Computed values

Crystal; Symmetry; Case; Theory; Remark; Result
PrPdPb; #189; -; DFT-r2SCAN; -; compression modulus 84 GPa
SrAgScTe3; Cmcm; -; r²SCAN+rVV10; -; "electric field gradient Vzz at Ag 2.05 ×10²¹ V/m²; asymmetry parameter η of the Ag EFG tensor 0.30; electric field gradient Vzz at Sr -1.60 ×10²¹ V/m²; asymmetry parameter η of the Sr EFG tensor 0.34; absolute value of eQV_zz/h at the strontium nucleus 11.8 MHz; position of the highest-frequency peak in the strontium NQR spectrum 1.94 MHz"
VNi2Pd6; #12; -; r²SCAN+SOC; -; μ₀M_spin 0.06 T
NaPdPSe4; #140; -; r²SCAN+rVV10; -; formation energy per atom -0.51 eV/atom
TiNi5; #65; [001] axis strained uniaxially by -3%; MACE-MPA-0 (machine-learned potential); -; volume 11.4 A^3/atom
La2MnO2Se2; #36; -; r²SCAN and HSE06; -; "strongest IR peak position 303 1/cm; integrated molar absorption coefficient of the strongest IR band 1215 km/mol; total IR intensity 4904 km/mol; highest longitudinal-optic (LO) polar mode frequency 552 1/cm"
cubic cadmium sulfide; #216; [111] axis strained uniaxially by +1.6%; DFT (LDA); -; minimum optical phonon frequency ω_min at the Γ point (imaginary modes negative) 242.8 1/cm
C17H12F4O; #2; -; r²SCAN+rVV10; -; "electric field gradient Vzz at O -19.7 ×10²¹ V/m²; asymmetry parameter η of the O EFG tensor 0.88; absolute value of eQV_zz/h at the oxygen nucleus 12.2 MHz; position of the highest-frequency peak in the oxygen NQR spectrum 3.28 MHz"
Ac2Pt3GaSi4; #115; -; DFT-r2SCAN; -; formation energy per atom -1.00 eV/atom
Sr2Au4In2Ga; #139; -; DFT-r2SCAN; -; electronic DOS at the Fermi energy 0.35 per eV per atom
MgPd6Bi; #123; -; DFT-r2SCAN; -; "a-axis resistivity at 300 K 18 μΩ cm; electrical resistivity along the c axis at 300 K 22 μΩ cm"
Pt3Cu4; #148; -; DFT-r2SCAN; -; "real part of the dielectric constant at a wavelength of 633 nm -12; imaginary permittivity ε″ at 633 nm 21"
InGaZnO4; P2/m; Mg on Zn's site next to a vacancy of Zn, an ordered alloy; DFT-HSE06; -; magnetic moment (q = -2) 0 μ_B
ZnHfF6; R-3; -; DFT-r2SCAN; -; elastic constant C15 -0.4 GPa
ordered Mg0.5Cd0.5Se0.75S0.25; #1; -; PET-MAD-S 1.6 (machine-learned potential); -; "isotropic aggregate VS 1.971 km s⁻¹; θD from elastic constants 222.5 K"
K2EuNb5O15; #55; -; DFT-r2SCAN; -; "electric field gradient Vzz at K 1.43 ×10²¹ V/m²; asymmetry parameter η of the K EFG tensor 0.47; absolute value of eQV_zz/h at the potassium nucleus 2.09 MHz; position of the highest-frequency peak in the potassium NQR spectrum 1.08 MHz"
Ba3GaN3; #62; temperature: 900, bands: hse06, carriers: electrons, doping: 19; phonons at Γ and the response to a field (r²SCAN); -; "static dielectric constant used in AMSET 17.9; effective polar optical phonon energy 38 meV"
Pb3CdSe3Te; R3m; -; GFN1-xTB (tight binding); -; compression modulus 73 GPa
BaCu2Sb2; #12; -; DFT-r2SCAN; -; "plasma frequency ωp 3.72 eV; root-mean-square Fermi velocity 7.36 ×10⁵ m/s; electrical resistivity times electron MFP 27.3 ×10⁻¹⁶ Ω m²; ħω_p,min 2.36 eV; highest plasma frequency ωp in any direction 4.72 eV; ρλ product along the best axis 18.5 ×10⁻¹⁶ Ω m²"
CaPtGeH; #129; -; rev-vdW-DF2; doubtful: it includes the strain energy of another functional's geometry; formation energy per atom -0.69 eV/atom
Ta12Os3Ru; I4/mmm; -; DFT-r2SCAN; -; "reflectivity at 589 nm 53.09 %; n at 589 nm 3.410; extinction coefficient at 589 nm 3.103; n at 193 nm 1.824; extinction coefficient at 193 nm 3.112"
La2CrVS6; #14; -; DFT-r2SCAN; -; "Curie temperature TC 78 K; T_ord (mean field) 108 K; paramagnetic Curie temperature θp 101 K; magnon bandwidth 43 meV; stiffness constant D in the magnon dispersion E = Dq² 89 meV Å²; exchange stiffness coefficient 0.86 pJ/m"
La2CuGe; #11; -; DFT-r2SCAN; -; "absolute value of eQV_zz/h at the germanium nucleus 10.6 MHz; position of the highest-frequency peak in the germanium NQR spectrum 1.74 MHz"
ordered W0.5Mo0.5S2; #35; two-dimensional (2D) nanosheet, N = 4 layers; optB88-vdW; -; conduction band minimum below the vacuum level 4.36 eV